Computed values

YAg4 in I4/m, #87 by r2SCAN => shear modulus 27.3 GPa, Young's modulus 74.3 GPa, Poisson ratio 0.36, density 8.96 g/cm³, hydrostatic bulk modulus 90.2 GPa, universal anisotropy index 1.7
In2TeSe in P3m1, neutral Se vacancy (site 2 of 2), 32-atom cell, from the pure elements by r2SCAN+D3(BJ) => formation energy 3.04 eV